Computed values

Zn3Al3Si2TaO14 [P321] | r²SCAN | unit-cell volume: 244.5 Å³ | number of atoms in the cell: 23 | volume per atom: 10.63 Å³
Cs3AlTe3 (cesium aluminum telluride) [P2_1/c, #14] | r2SCAN+rVV10 | unit cell volume: 1241 Å³ | number of atoms in the cell: 28 | volume per atom: 44.32 Å³
intermetallic TcIr [Pmma, #51] | r²SCAN | unit-cell volume: 56.28 Å³ | number of atoms in the cell: 4
Mg2CuO3 [Immm] | GGA-PBE | unit cell volume: 115.6 Å³ | number of formula units Z: 2
RbGeNbS5 [P-1] | r2SCAN+rVV10 | unit cell volume (Z = 2): 399.4 Å³
2H-WSSe [P6_3mc, #186] | rev-vdW-DF2 | volume of the conventional unit cell (6 atoms): 115.3 Å³
In3Al2P4Bi [R3m] | GGA-PBEsol | unit cell volume (hexagonal axes, 30 atoms): 765.8 Å³ | volume per atom: 25.53 Å³
alpha-vanadia | DFT-LDA (remark: doubtful: it relaxed to a cell whose proportions differ from the given one's by over 8%) | volume of the conventional unit cell: 163.1 Å³ | number of formula units Z: 2 | volume per atom: 11.65 Å³
CsCuHfSe3 (cesium copper hafnium selenide) [Cmcm, #63] | r²SCAN | cell volume V (24 atoms): 641.8 Å³
Ba1 H1 Sb1 [R3m, #160] | r²SCAN | cell volume V (hexagonal axes): 277.2 Å³ | number of atoms in the cell: 9
MgO [I4/m] | GGA-PBEsol | unit cell volume: 226.6 Å³ | number of atoms in the cell: 16
Cd1 Hg2 Se1 Te2 [P3m1, #156] | r²SCAN | volume of the unit cell: 199.7 Å³ | number of formula units Z: 1
intermetallic YV5Co3 [I4/mmm, #139] | r²SCAN | cell volume V (Z = 4): 511.2 Å³
intermetallic TaRu [Pnma, #62] | r2SCAN+SOC | unit cell volume: 127.6 Å³ | number of atoms in the cell: 8
Sr2MgMoO6 [I4/m] | r²SCAN | conventional cell volume: 245.4 Å³ | number of formula units Z: 2 | volume per atom: 12.27 Å³
A15 V3Ge [Pm-3n, #223] | r²SCAN | conventional cell volume: 106.5 Å³ | number of atoms in the cell: 8
intermetallic ErOs2 [Fd-3m, #227] | r²SCAN | unit cell volume: 421.7 Å³ | number of formula units Z: 8 | volume per atom: 17.57 Å³
Y2TeS [P63/mmc] | HSE | volume of the unit cell: 196.6 Å³ | number of formula units Z: 2 | volume per atom: 24.57 Å³
Rb2InScS4 (rubidium indium scandium sulfide) [P-3m1, #164] | r²SCAN | volume of the conventional unit cell (8 atoms): 198.7 Å³
Ta4OsRu3 [C2] | GGA-PBEsol | unit cell volume (16 atoms): 250.9 Å³
Sc2In3Ga2N7 [I4mm] | GGA-PBEsol | volume of the conventional unit cell: 319.2 Å³ | number of formula units Z: 2 | volume per atom: 11.40 Å³
intermetallic Mg3Ni3Al2 [P4/mmm, #123] | r²SCAN | volume of the unit cell (16 atoms): 235.5 Å³
LiBiTe2 (lithium bismuth telluride) [R-3m, #166] | r²SCAN | unit-cell volume (hexagonal axes): 359.4 Å³ | number of atoms in the cell: 12
intermetallic ScFe10Co5Be32 [F-43m, #216] | r²SCAN | unit cell volume (Z = 4): 1699 Å³ | volume per atom: 8.850 Å³